Computed values

With DFT (PBEsol), we obtain for MgSnN<sub>2</sub> (magnesium tin nitride) (space group P3m1, no. 156) a unit cell volume of 56.15 Å³ and a number of atoms in the cell of 4.
Calculations on Sr<sub>4</sub>Te<sub>3</sub> (strontium telluride) (space group R-3m, no. 166) with r2SCAN+D3(BJ)-ATM yield a cell volume V (hexagonal axes, Z = 3) of 856.2 Å³.
With DFT (PBEsol), we obtain for Ga2NAs (space group Pmn21) a unit cell volume (Z = 2) of 129.5 Å³.
With MACE-MPA-0+D3(BJ) (machine-learned potential), we obtain for BiScSb<sub>2</sub>Te<sub>6</sub> (space group Pm, no. 6) a unit-cell volume of 315.8 Å³, a number of atoms in the cell of 10 and a volume per atom of 31.58 Å³.
With r2SCAN meta-GGA, we obtain for Ta<sub>2</sub>S<sub>5</sub> (tantalum sulfide) (space group Cmmm, no. 65) a unit cell volume (14 atoms) of 344.0 Å³.
Calculations on intermetallic Ag<sub>3</sub>In (space group P6<sub>3</sub>/mmc, no. 194) with r2SCAN+D3(BJ)+SOC yield a volume of the unit cell of 143.0 Å³ and a number of formula units Z of 2.
With r2SCAN+rVV10, we obtain for Cu2AsF (space group P21) a unit cell volume of 996.5 Å³ and a number of formula units Z of 18.
Calculations on KHfS<sub>2</sub> (potassium hafnium sulfide) (space group R-3m, no. 166) with PET-MAD-S 1.6 (machine-learned potential) yield a cell volume V (hexagonal axes) of 262.4 Å³ and a number of atoms in the cell of 12.
Calculations on intermetallic HfTa (space group R-3m, no. 166) with MACE-MPA-0 (machine-learned potential) yield a unit cell volume (hexagonal axes) of 121.1 Å³, a number of atoms in the cell of 6 and a volume per atom of 20.19 Å³.
Calculations on Fe<sub>8</sub>Si (iron silicide) (space group I4/mmm, no. 139) with r2SCAN meta-GGA yield a cell volume V of 211.1 Å³ and a number of formula units Z of 2.
Calculations on ordered KI<sub>0.25</sub>Cl<sub>0.75</sub> (space group Pm-3m, no. 221) with DFT (PBEsol) yield a unit cell volume of 274.7 Å³ and a number of atoms in the cell of 8.
Calculations on SnGe<sub>2</sub>Se<sub>2</sub>Te (space group Cmc2<sub>1</sub>, no. 36) with HSE06 hybrid DFT yield a cell volume of 686.2 Å³ and a number of formula units Z of 4.
Calculations on HfSi<sub>3</sub>O<sub>8</sub> (space group P-4, no. 81) with MACE-MPA-0 (machine-learned potential) yield a volume of the conventional unit cell of 214.8 Å³ and a number of formula units Z of 1.
With r2SCAN meta-GGA, we obtain for LaRhAu2 (space group P4/mmm) a volume of the unit cell of 79.32 Å³, a number of formula units Z of 1 and a volume per atom of 19.83 Å³.
Calculations on ordered Sc<sub>0.5</sub>In<sub>0.5</sub>N (space group R-3m, no. 166) with r2SCAN meta-GGA yield a unit-cell volume (hexagonal axes) of 144.9 Å³ and a number of atoms in the cell of 12.
With DFT (PBEsol), we obtain for Ag3Ga (space group P-3m1) a cell volume V of 66.17 Å³ and a number of formula units Z of 1.
With LC-ωPBE, we obtain for LiSr<sub>2</sub>AgP<sub>2</sub> (lithium strontium silver phosphide) (space group P-6m2, no. 187) a unit-cell volume (Z = 1) of 133.8 Å³ and a volume per atom of 22.30 Å³.
Calculations on 3R-MoS2 (space group R3m) with DFT-LDA yield a conventional cell volume (hexagonal axes) of 151.4 Å³, a number of formula units Z of 3 and a volume per atom of 16.82 Å³.
Calculations on MnSnNi10 (space group C2/m) with HSEsol yield a cell volume (24 atoms) of 274.8 Å³.
Calculations on PbSe<sub>2</sub>O<sub>6</sub> (space group P2<sub>1</sub>/c, no. 14) with MACE-MPA-0 (machine-learned potential) yield a volume of the conventional unit cell (18 atoms) of 307.6 Å³.
With PET-MAD-S 1.6 (machine-learned potential), we obtain for WNb2Si2 (space group P4/mbm) a unit cell volume of 152.1 Å³ and a number of atoms in the cell of 10.
Calculations on Mn2Ti3Sn(PO4)6 (space group R3) with r2SCAN+U yield a unit cell volume (hexagonal axes, 108 atoms) of 1367 Å³.
With PET-OMat-S (machine-learned potential), we obtain for Al<sub>8</sub>BSi<sub>5</sub> (space group R-3m, no. 166) a cell volume (hexagonal axes, Z = 3) of 840.0 Å³.
Calculations on Li<sub>4</sub>NH (space group I4<sub>1</sub>/a, no. 88) with DFT (PBEsol) yield a conventional cell volume (Z = 4) of 227.3 Å³.
Calculations on Cr<sub>4</sub>Cu<sub>8</sub>Ge<sub>3</sub>O<sub>16</sub> (space group P2/m, no. 10) with r2SCAN+U yield a unit-cell volume of 341.0 Å³, a number of formula units Z of 1 and a volume per atom of 11.00 Å³.
With DFT (PBE), we obtain for B1 ScN a unit-cell volume of 92.23 Å³ and a number of formula units Z of 4.
Calculations on Ta2CuPdAl2 (space group C2/m) with r2SCAN+rVV10 yield a unit cell volume (Z = 2) of 177.5 Å³.
Calculations on Xe (space group Fm-3m, no. 225) with DFT-LDA yield a volume of the unit cell of 197.2 Å³ and a number of atoms in the cell of 4.
Calculations on intermetallic Pd<sub>3</sub>Bi (space group Pmmn, no. 59) with HSE06 hybrid DFT yield a cell volume of 136.9 Å³ and a number of formula units Z of 2.
With PET-OMat-S (machine-learned potential), we obtain for ordered InP<sub>0.6</sub>As<sub>0.4</sub> (space group R3m, no. 160) a volume of the unit cell (hexagonal axes, 30 atoms) of 830.9 Å³.
With r2SCAN+rVV10, we obtain for NiV<sub>2</sub>Te<sub>5</sub> (nickel vanadium telluride) (space group Cmcm, no. 63) a cell volume V (Z = 4) of 810.9 Å³ and a volume per atom of 25.34 Å³.
With DFT (PBE), we obtain for CaSc<sub>2</sub>HfO<sub>6</sub> (calcium scandium hafnium oxide) (space group P4/mmm, no. 123) a volume of the conventional unit cell of 125.8 Å³, a number of atoms in the cell of 10 and a volume per atom of 12.58 Å³.